r²SCAN+U predicts that CuIr2O6 in P321, #150 has an atomic volume of 10.1 Å3/atom.
r²SCAN predicts that CuAg4Ga2 in Cmmm has an interband part of Im ε(ω) at a photon energy of 0.5 eV of 46, an interband part of Im ε(ω) at a photon energy of 0.75 eV of 41, an interband part of Im ε(ω) at a photon energy of 1 eV of 33, an interband part of Im ε(ω) at a photon energy of 1.25 eV of 31, an interband part of Im ε(ω) at a photon energy of 1.5 eV of 26 and an interband part of Im ε(ω) at a photon energy of 2 eV of 19.
r²SCAN + SOC predicts that SrCo2AsP in I4mm has a Co orbital magnetic moment (spin quantization axis along a) of 0.013 Bohr magnetons.
r²SCAN predicts that Fe2Mn5 in C2/c, #15 (remark: doubtful: it includes the strain energy of another functional's geometry) has a heat of formation of 0.53 eV atom⁻¹.
HSE gives H5IrSr2 in I4mm, #107 (+3.6% axial strain along [001] at fixed cross-section) a frequency of the lowest Γ-point optical mode (negative values denote imaginary frequencies) of 106.1 1/cm.
r²SCAN with HSE06 band edges predicts that a substitutional gallium impurity in hexagonal-diamond germanium in P63/mmc, #194 (in the growth regime where the defect forms most readily) has an E_f(q = 0, EF = E_VBM) of -0.04 eV and an E_f(q = -1, EF = E_VBM) of -0.02 eV.
r²SCAN gives ScMg2Cu in Cmcm a maximum ρλ over the transport axes of 15.0 ×10⁻¹⁶ Ω m².
MACE-MPA-0 (machine-learned potential) gives FePd6Au in P4/mmm an atomic volume of 15.4 Å3/atom.